According to r2SCAN with HSE06 band edges, interstitial F in PtF4 (Fdd2) (in the growth that favours it most) has a formation energy in the +1 charge state with the Fermi level at the valence band maximum of 1.43 eV, a formation energy in the 0 charge state with the Fermi level at the valence band maximum of 2.08 eV and a formation energy in the -1 charge state with the Fermi level at the valence band maximum of 4.09 eV.
According to r2SCAN with HSE06 band edges, a cadmium-site vacancy (V_Cd) in Ba3CdTa2O9 (P-3m1) (Δμ at the growth limit of lowest defect ΔH_f) (remark: further charges may be stable) has a formation energy in the +1 charge state with the Fermi level at the valence band maximum of 1.86 eV and a formation energy in the -2 charge state with the Fermi level at the valence band maximum of 5.35 eV.
According to r2SCAN with HSE06 band edges, zirconium replacing yttrium (Zr_Y) in Y3CuGeSe7 (P63) (Δμ at the growth limit of lowest defect ΔH_f) has a formation energy in the +1 charge state with the Fermi level at the valence band maximum of -0.17 eV, a formation energy in the 0 charge state with the Fermi level at the valence band maximum of 1.48 eV and a formation energy in the -1 charge state with the Fermi level at the valence band maximum of 3.72 eV.
According to r2SCAN with HSE06 band edges, Sc on Mg's site in CuMg2AlSe4 (I-42m) (in the growth that favours it most) (remark: further charges may be stable) has a formation energy in the +1 charge state with the Fermi level at the valence band maximum of -0.21 eV, a formation energy in the 0 charge state with the Fermi level at the valence band maximum of 1.73 eV, a formation energy in the -1 charge state with the Fermi level at the valence band maximum of 4.46 eV and a formation energy in the -2 charge state with the Fermi level at the valence band maximum of 7.92 eV.